Calculated properties

formula	method	band center of the strongest IR absorption [1/cm]	IR intensity of the most intense mode [km/mol]	total IR intensity [km/mol]	ω<sub>LO</sub>,max [1/cm]
Tutton salt Tl<sub>2</sub>Ni(SO<sub>4</sub>)<sub>2</sub>·6H<sub>2</sub>O	r²SCAN+U and HSE06	3470	4624	29347	3518